First-principles data

compound, space group, case, method, remark, result, measured
InCrSbF6, P1, -, r2SCAN+U+rVV10, -, NN Cr–F separation 1.93 Å; NN Sb–F separation 1.95 Å; NN In–F separation 2.33 Å, -
NiCuSn4, P4/mmm, -, LDA (VWN), -, electronic density of states near the Fermi level (within about 0.4 eV) 0.410 states/eV per atom, -
Ca2TiSe4, Pnma, -, DFT (r2SCAN), -, magnetic moment per atom 0.00 μ_B/atom, -
defect chalcopyrite HgGa2Te4, -, conduction electrons, HSE06 with spin–orbit coupling, -, largest ratio of power factor to scattering time at 300 K 6.9 ×10¹⁰ W/(m K² s); largest ratio of power factor to scattering time at 600 K 21 ×10¹⁰ W/(m K² s); largest ratio of power factor to scattering time at 900 K 40 ×10¹⁰ W/(m K² s), -
Zn3Hg2SeTe4, R3m, -, SevenNet-0 (machine-learned potential), -, elastic stiffness c44 10.98 GPa; polycrystalline Poisson's ratio ν (Hill average) 0.362; longitudinal acoustic velocity (polycrystalline average) 2.964 km/s; shear sound speed (polycrystalline) 1.377 km/s; Debye temperature ΘD from the average sound velocity 146.8 K, -
MgAuIn, P-62m, -, DFT (r2SCAN), -, ρλ along the worst axis 15.4 ×10⁻¹⁶ Ω m², -
YMgAl4, P-3m1, -, DFT (r2SCAN), -, Bader partial charge averaged over Y sites 1.34 e; Bader partial charge averaged over Mg sites 1.52 e; Bader partial charge averaged over Al sites -0.72 e, -
"a-Ta–Zr–O (25.6 at.% Ta, 3.5 at.% Zr and 70.9 at.% O)", -, -, r2SCAN with HSE06's shift, a learned potential made the glass, calculated band gap energy by the Tauc method 4.663 eV; real part of the refractive index at 633 nm 2.121, -
ZrIr2Si, Cmcm, ε_biax = -0.75% in the (010) plane, vdW-DF2, -, calculated band-gap energy 0.00 eV, -
TiFeSn, Pnma, -, DFT (r2SCAN), -, shear elastic modulus 58.4 GPa; modulus of elasticity 147 GPa; transverse contraction ratio 0.26; calculated density 7.35 g/cm³; K 98.2 GPa; universal elastic anisotropy index 0.25, -
Cs4ZnGe2O7, P-1, -, DFT (r2SCAN), -, ⟨V_Bader⟩(Cs) 36.1 Å3; ⟨V_Bader⟩(Zn) 14.5 Å3; ⟨V_Bader⟩(Ge) 8.3 Å3; ⟨V_Bader⟩(O) 18.1 Å3, -
chalcopyrite AgAlSe2, -, -, hybrid DFT (HSE06), -, calculated widest gap in the density of states around EF 2.323 eV; calculated E_LUMO − E_HOMO 2.323 eV, band gap 2.55 eV (chalcopyrite)
BiNbO4, C2/c, -, DFT-PBEsol, -, electron effective mass 1.12 mₑ, -
Ta3Nb2Au, P4/mmm, -, DFT (r2SCAN), -, density of states at the Fermi level with spin-orbit coupling 0.82 per eV per atom, -
cubic Fe4N(110)/tetragonal HgCdTe2(100) [zincblende (110)], -, -, r2SCAN+rVV10, this method failed a lab check: work of separation, ideal work of separation (W_sep) 1.96 J/m^2, -
Au2Cu, Cmcm, -, SevenNet-l3i5 (machine-learned potential), -, ΔHf -0.02 eV/atom, -
Ni3Sn-type Mg3Cd, -, -, DFT-PBEsol, -, ΔHf -0.08 eV/atom, "formation enthalpy -22.6 kJ/mol for Mg3Cd, or -0.0586 eV/atom (298 K)"
Ca2Al, I4/mmm, -, DFT (r2SCAN), -, interband imaginary permittivity ε″ at 0.5 eV 29; interband imaginary permittivity ε″ at 0.75 eV 36; interband imaginary permittivity ε″ at 1 eV 33; interband imaginary permittivity ε″ at 1.25 eV 20; interband imaginary permittivity ε″ at 1.5 eV 13; interband imaginary permittivity ε″ at 2 eV 8.2, -
Ti2TaNb3, P-1, "(001)-oriented surface, 13.8 Å slab", PET-OMat-S (machine-learned potential), -, surface energy σ 1.89 J/m^2, -
Zr3InN, Cmcm, (011)-oriented surface, DFT (LDA), -, surface energy σ 1.87 J/m^2, -
Rb5CmO4, Pmmn, -, hybrid DFT (HSE06), -, calculated direct band gap 2.61 eV; calculated band-gap energy (incl. SOC) 2.08 eV, -
orthorhombic NiGe, Pnma, -3% biaxial strain in the (001) plane, HSE12s, without LO-TO splitting, maximum zone-center phonon frequency (no LO-TO splitting) 293 cm⁻¹, -
SrNiSn3, I4mm, "(100)-oriented surface, spin-paired calculation", DFT (r2SCAN), -, surface energy σ 0.63 J/m^2, -
Na2Bi2US6, C2/m, -, r2SCAN+rVV10, -, U-projected spin moment magnitude from a calculation with spin-orbit coupling 1.77 Bohr magnetons, -